Calculated properties

PBE+U predicts that GdCoSn4 (Pmma, no. 51) has a cell volume of 291.1 Å³ and a number of formula units Z of 2.
HSE03 gives Co2PtAl4 (Imm2) a cell volume of 185.2 Å³ and a number of formula units Z of 2.
r2SCAN+SOC gives AgIn2GaF6 (P-3m1, no. 164) a unit cell volume of 180.8 Å³, a number of atoms in the cell of 10 and a volume per atom of 18.08 Å³.
MACE-MPA-0 (machine-learned potential) predicts that BiSbSe3 (R3m, no. 160) (remark: doubtful: it relaxed to a cell whose proportions differ from the given one's by over 8%) has a volume of the conventional unit cell (hexagonal axes, 15 atoms) of 402.3 Å³ and a volume per atom of 26.82 Å³.